Br8CdKPu2 [P2/m, No. 10] was studied in r2SCAN+rVV10, where its magnetic moment equals 11.00 μB per formula unit.

O8SbV3Zn2 [R-3m, No. 166] was studied in optPBE-vdW (remark: not the ground state), where its net moment m per formula unit equals 5.99 μ_B.

Cl6NaRb2Ti [Immm, No. 71] was studied in r2SCAN+U+rVV10, where its total magnetic moment equals 1.0 μB/formula unit.

La5O5RbTe3 [P4/nmm, No. 129] was studied in r2SCAN, where its net moment equals 0.00 μB/formula unit.

Within r2SCAN, Gd5O12Y3 [I212121, No. 24] (remark: the magnetic order is undecided) is found to have a magnetic moment of 7.0 μB/formula unit.

Mn2Sb3Te [Pm] was studied in r2SCAN, where its magnetic moment equals 0.00 μB/formula unit.

Within r2SCANh, Be8Cd7PbSn16P32 [P-4] is found to have a magnetic moment of 0.00 μB per formula unit.

Within r2SCAN+U, CsNiO2 [P-1] is found to have a magnetic moment of 0.00 μB per formula unit.

Within r2SCAN, Mg5NiPd4 [P4/mmm, No. 123] is found to have a total spin moment of 0.17 μB per formula unit.

Within r2SCAN+rVV10, O3PoRa [Pm-3m, No. 221] is found to have a total magnetic moment per formula unit of 0.00 μB.

Within r2SCAN, Al2NbTi5 [I4/mmm, No. 139] is found to have a magnetic moment of 0.00 μB per formula unit.

RbLi(NO3)2 [P212121] was studied in r2SCAN, where its total magnetic moment equals 0.00 μB/formula unit.

Within r2SCAN, Nb2S3Se [P-3m1, No. 164] is found to have a magnetic moment of 0.00 μB/formula unit.

Na2NbSe3 [P63/mcm, No. 193] was studied in r2SCAN+rVV10, where its magnetic moment equals 0.00 μB/formula unit.

RuTe2Ti6 [P-62m, No. 189] was studied in r2SCAN, where its net magnetic moment equals 0.00 μB per formula unit.

MnZnSnO4 [Pnma] was studied in PBE+U, where its net moment equals 0.00 μB/formula unit.

Within r2SCAN, Li3PbSb3Te7 [R3, No. 146] is found to have a magnetic moment of 0.00 μB/formula unit.

Within r2SCAN+U, NaFePO5 [P-1] is found to have a magnetic moment per formula unit of 0.00 μB.

Within r2SCAN, AgCo3 [P-6m2, No. 187] (remark: another spin order may be lower) is found to have a total magnetic moment per formula unit of 5.33 μB.

Within r2SCANh, CuKSe [P63/mmc, No. 194] is found to have a net magnetic moment of 0.00 μB per formula unit.

Co3Ge4IrLa4 [I-42m, No. 121] was studied in r2SCAN (remark: another spin order may be lower), where its total spin moment equals 2.26 μB per formula unit.

BCr2In [P63/mmc, No. 194] was studied in r2SCAN (remark: another spin order may be lower), where its net moment equals 2.80 μB/formula unit.

Na2SnCr3O8 [P63mc] was studied in PBE+U (remark: another spin order may be lower), where its net moment m per formula unit equals 7.99 μ_B.

Within revPBE, FeLaS3 [Pm-3m, No. 221] (remark: another spin order may be lower) is found to have a magnetic moment of 2.84 μB/formula unit.